Simulation summary

Q: What does DFT-r2SCAN give for La4Sb3 in I-43d?
A: The phonon energy ħω below which 50% of the resistivity ρ(77 K) arises is 8.7 meV.

Task: estimate the r2SCAN+rVV10 result for Ba4LaS5 in I4/m.
Answer: second-order elastic constant C16 15.3 GPa

Q: What does DFT-r2SCAN give for Sn2AuP in R3m?
A: The 5d-projected electron count per Au site in the occupied bands is 9.7, the band center ε_5d − EF of occupied Au states is -4.65 eV, the 5s-projected electron count per Sn site in the occupied bands is 1.6, the band center ε_5s − EF of occupied Sn states is -6.74 eV, the 5p-projected electron count per Sn site in the occupied bands is 2.3 and the band center ε_5p − EF of occupied Sn states is -3.99 eV.

Q: What does r2SCAN+rVV10 give for BaFeB in P4/nmm?
A: The K0 is 38 GPa.

Task: estimate the r2SCAN+rVV10 result for C32H32N2O2 in P-1.
Answer: energy above the convex hull 183 meV/atom, cohesive energy per atom 5.01 eV/atom and theoretical density 1.30 g/cc

Task: estimate the DFT-r2SCAN result for a neutral Va_Al center in Al2SrO4 in P2_1 (2a site (0.2, 0.32, 0.32), Al-rich conditions).
Answer: formation energy before relaxation 13.84 eV and net magnetic moment change Δμ 1 μB

Q: What does DFT-r2SCAN give for Sn2Ti2Sc2N in I4/mmm?
A: The EFG Vzz (Sc) is -2.69 ×10²¹ V/m², the asymmetry parameter η of the Sc EFG tensor is 0.07, the unsigned quadrupole coupling constant (QCC) of Sc is 14.3 MHz, the highest Sc NQR frequency is 3.06 MHz, the EFG Vzz (Ti) is -7.61 ×10²¹ V/m² and the asymmetry parameter η of the Ti EFG tensor is 0.14.

Q: What does DFT-r2SCAN give for ThMnSe3 in Cmcm (temperature: 300 K)?
A: The frequency at 50% cumulative lattice thermal conductivity is 37 1/cm and the frequency at 90% cumulative lattice thermal conductivity is 141 1/cm.

Q: What does AM05 give for Ga3AuLa in I4mm (in the unit cell of LaNiGa3)?
A: The density of states N(E) averaged over approximately EF ± 0.2 eV is 0.253 states/eV per atom.

Q: What does r2SCAN shifted to the HSE06 gap give for LaSrON in Pmma?
A: The index of refraction along a at a wavelength of 589 nm is 2.43, the refractive index nb at 589 nm is 2.16 and the index of refraction for c-polarized light (589 nm) is 2.61.

Task: estimate the rVV10 result for H2SO4 in C2/c (at p = 1.5 GPa).
Answer: lowest Γ-point phonon frequency excluding acoustic modes (imaginary reported as negative) 53.07 1/cm

Task: estimate the DFT-r2SCAN result for GaNi4Y in P-6m2.
Answer: ⟨q_Bader⟩(Y) 1.72 e, ⟨q_Bader⟩(Ni) -0.42 e and ⟨q_Bader⟩(Ga) -0.02 e

Task: estimate the HSE06 + spin-orbit coupling result for electrons in the conduction band of YOF in Pnma.
Answer: Seebeck coefficient α for a doping density of 1e+18/cm³ at 600 K -513 μV K⁻¹, Seebeck coefficient α for a doping density of 1e+19/cm³ at 600 K -318 μV K⁻¹, Seebeck coefficient α for a doping density of 1e+20/cm³ at 600 K -149 μV K⁻¹ and Seebeck coefficient α for a doping density of 1e+21/cm³ at 600 K -104 μV K⁻¹

Task: estimate the DFT-r2SCAN result for AgPd2Y6 in Immm.
Answer: ⟨q_Bader⟩(Y) 1.13 e, ⟨q_Bader⟩(Pd) -2.18 e and ⟨q_Bader⟩(Ag) -2.41 e

Q: What does r2SCAN+rVV10 give for Sc3BiS6 (20-1) in P2_1/m?
A: The surface ionization energy is 5.4 eV.

Q: What does DFT-r2SCAN give for Rh2La2AsPO2 in P4mm?
A: The K0 is 100 GPa.

Q: What does PET-MAD-S 1.6 (machine-learned potential) give for Ti3Te in Pm-3n?
A: The mean atomic volume is 17 Å^3/atom.

Task: estimate the DFT-HSE06 result for MgMnSnCl6 in P-31c.
Answer: maximum absolute site-projected moment within Mn spheres 4.49 μB

Task: estimate the DFT-r2SCAN result for Sc11Mg9Pt4 in Cmmm.
Answer: net spin moment with SOC 1.12 μB per formula unit

Task: estimate the DFT-r2SCAN result for Na7VO6 in Pna21.
Answer: total magnetic moment per atom 0.0 μ_B/atom

Task: estimate the vdW-DF3-opt2 result for θ-Al13Fe4.
Answer: mean atomic volume 14 Å^3/atom

Q: What does DFT-PBEsol give for Ga3InP3Sb in Pm?
A: The lowest Γ-point phonon frequency excluding acoustic modes (imaginary reported as negative) is 42.78 1/cm.

Q: What does DFT-r2SCAN give for GaTa2F11 in Ibam?
A: The calculated lowest direct energy gap with spin–orbit effects is 3.66 eV.

Q: What does DFT-r2SCAN give for Al9Mn2La in P6/mmm?
A: The ⟨q_Bader⟩(La) is 1.44 e, the ⟨q_Bader⟩(Mn) is -4.50 e and the ⟨q_Bader⟩(Al) is 0.84 e.

Task: estimate the r2SCAN + spin-orbit coupling result for hole-type charge carriers in Sn2As2Te5 in P-3m1 (remark: The undoped crystal's own electrons and holes change the coefficient by 10 μV/K or more up to 10¹⁹ per cm³ at 300 K, up to 10²⁰ at 600 K and up to 10²⁰ at 900 K, and the second set's often at heavier doping and lower temperature too. Those values hang on the gap, and on giving electrons and holes the same relaxation time. r2SCAN usually makes a gap too narrow).
Answer: Seebeck coefficient α for a doping density of 1e+20/cm³ at 900 K 122 μV K⁻¹

Q: What does r2SCAN shifted to the HSE06 gap give for CsTiO(AsO4) in Pna21?
A: The index of refraction along a at a wavelength of 589 nm is 1.91, the refractive index nb at 589 nm is 1.91 and the index of refraction for c-polarized light (589 nm) is 1.97.
Measurements on it find a refractive index of 1.8939 (single crystal, at 660 nm, middle principal value, 298 K) and a refractive index of 1.8947 (at 633 nm, middle principal value).

Task: estimate the r2SCAN+U result for CrGaAg2F8 in Cmmm.
Answer: magnetic moment on the chromium atom 2.38 μB

Q: What does DFT-r2SCAN give for PtRh2Ta (110) in P4/mmm?
A: The electron work function is 4.2 eV.

Task: estimate the DFT-r2SCAN result for a neutral Va_N center in GaCa6N5 in P6_3/mcm (6g position, fractional coordinates 0.7, 0, 0.25, N-rich chemical potential).
Answer: formation energy 1.7 eV

Q: What does DFT-r2SCAN give for RuNd3O7 in Amm2?
A: The ⟨q_Bader⟩(Nd) is 2.22 e, the ⟨q_Bader⟩(Ru) is 2.12 e and the ⟨q_Bader⟩(O) is -1.25 e.

Task: estimate the r2SCAN+rVV10 shifted to the HSE06 gap result for Ca2CdBr6 in C2/m.
Answer: n∞ 1.85, high-frequency dielectric constant 3.41, refractive index at 589 nm 1.89, long-wavelength birefringence 0.034, birefringence at 589 nm 0.037 and reciprocal dispersive power 30

Task: estimate the RPA+ on HSE06's orbitals result for interstitial As (As_i) diffusion in MgO (q=+3) (remark: this method missed its lab check).
Answer: 3D migration barrier 2.01 eV